Computed values

[r²SCAN] Mo2C/AlGaAs2(110) metal-semiconductor junction: interface energy E_int = 1.76 J/m2
[r²SCAN] RbThReN4 [P21/m]: calculated spin-orbit-corrected direct band-gap energy = 2.81 eV
[r²SCAN] indium gallium zinc oxide (InGaZnO4) [P2/m], V_Ga-Sn_Ga complex, ordered alloy (remark: the host may rearrange around Sn_Ga–v_Ga(+1); the host may rearrange around v_Ga(0); v_Ga can rearrange into a lower defect): binding energy of the complex (Sn_Ga (q = +1) + V_Ga (q = 0) ⇌ (Sn_Ga–V_Ga) (q = +1), positive if bound) = 0.39 eV
[HSE] BaTa2Se2S4 [Cm], at 1 GPa: calculated direct gap Eg,dir = 1.812 eV, reciprocal of the direction-averaged inverse hole effective mass = 0.499 m₀